r2SCAN meta-GGA gives AsRh<sub>2</sub>Sn [P2<sub>1</sub>/m, no. 11] a rhodium 4d density of states at the Fermi energy per eV per rhodium atom of 0.19, a tin 5s density of states at the Fermi energy per eV per tin atom of 0.019, a tin 5p density of states at the Fermi energy per eV per tin atom of 0.13, an arsenic 4s density of states at the Fermi energy per eV per arsenic atom of 0.026 and an arsenic 4p density of states at the Fermi energy per eV per arsenic atom of 0.14.

r2SCAN meta-GGA predicts that Ta<sub>4</sub>Ti<sub>4</sub>W<sub>3</sub> [C2/m, no. 12] has a titanium 3d density of states at the Fermi energy per eV per titanium atom of 1.06, a tantalum 5d density of states at the Fermi energy per eV per tantalum atom of 0.69 and a tungsten 5d density of states at the Fermi energy per eV per tungsten atom of 0.38.

r2SCAN meta-GGA predicts that Au<sub>2</sub>Sc<sub>2</sub>Zn [P4/mbm, no. 127] has a scandium 3d density of states at the Fermi energy per eV per scandium atom of 1.27, a gold 5d density of states at the Fermi energy per eV per gold atom of 0.074 and a zinc 3d density of states at the Fermi energy per eV per zinc atom of 0.008.

r2SCAN meta-GGA predicts that Al<sub>2</sub>IrY [Cmcm, no. 63] has an yttrium 4d density of states at the Fermi energy per eV per yttrium atom of 0.81, an iridium 5d density of states at the Fermi energy per eV per iridium atom of 0.39 and an aluminum 3p density of states at the Fermi energy per eV per aluminum atom of 0.46.

r2SCAN meta-GGA predicts that CoFe<sub>2</sub>Rh [P4/mmm, no. 123] has an iron 3d density of states at the Fermi energy per eV per iron atom of 0.87, a cobalt 3d density of states at the Fermi energy per eV per cobalt atom of 0.16 and a rhodium 4d density of states at the Fermi energy per eV per rhodium atom of 0.33.

r2SCAN meta-GGA predicts that ScNiRuSn [F-43m] has a scandium 3d density of states at the Fermi energy per eV per scandium atom of 0.31, a nickel 3d density of states at the Fermi energy per eV per nickel atom of 0.30, a ruthenium 4d density of states at the Fermi energy per eV per ruthenium atom of 0.50, a tin 5s density of states at the Fermi energy per eV per tin atom of 0.023 and a tin 5p density of states at the Fermi energy per eV per tin atom of 0.26.

r2SCAN meta-GGA gives Mg<sub>2</sub>Sn<sub>2</sub>Y [Cmcm, no. 63] an yttrium 4d density of states at the Fermi energy per eV per yttrium atom of 0.51, a tin 5s density of states at the Fermi energy per eV per tin atom of 0.032 and a tin 5p density of states at the Fermi energy per eV per tin atom of 0.29.

r2SCAN meta-GGA predicts that As<sub>2</sub>CuLa<sub>2</sub>O<sub>2</sub>Zn [P-4m2, no. 115] has a lanthanum 5d density of states at the Fermi energy per eV per lanthanum atom of 0.068, a lanthanum 4f density of states at the Fermi energy per eV per lanthanum atom of 0.029, a copper 3d density of states at the Fermi energy per eV per copper atom of 0.34, a zinc 3d density of states at the Fermi energy per eV per zinc atom of 0.024, an arsenic 4s density of states at the Fermi energy per eV per arsenic atom of 0.008 and an arsenic 4p density of states at the Fermi energy per eV per arsenic atom of 0.67.

r2SCAN meta-GGA predicts that Mo<sub>4</sub>V<sub>8</sub>W [Cm, no. 8] has a vanadium 3d density of states at the Fermi energy per eV per vanadium atom of 1.03, a tungsten 5d density of states at the Fermi energy per eV per tungsten atom of 0.41 and a molybdenum 4d density of states at the Fermi energy per eV per molybdenum atom of 0.43.

r2SCAN meta-GGA predicts that FeTiZr [Imma, no. 74] has a zirconium 4d density of states at the Fermi energy per eV per zirconium atom of 0.52, a titanium 3d density of states at the Fermi energy per eV per titanium atom of 0.50 and an iron 3d density of states at the Fermi energy per eV per iron atom of 0.29.

r2SCAN meta-GGA predicts that Ag<sub>6</sub>MgZn<sub>12</sub> [R-3m, no. 166] has a silver 4d density of states at the Fermi energy per eV per silver atom of 0.030 and a zinc 3d density of states at the Fermi energy per eV per zinc atom of 0.004.

r²SCAN+rVV10 predicts that monoclinic K3CeCu2Cl9 [#12] has a cerium 5d density of states at the Fermi energy per eV per cerium atom of 0.016, a cerium 4f density of states at the Fermi energy per eV per cerium atom of 4.92, a copper 3d density of states at the Fermi energy per eV per copper atom of 0.62 and a chlorine 3p density of states at the Fermi energy per eV per chlorine atom of 0.057.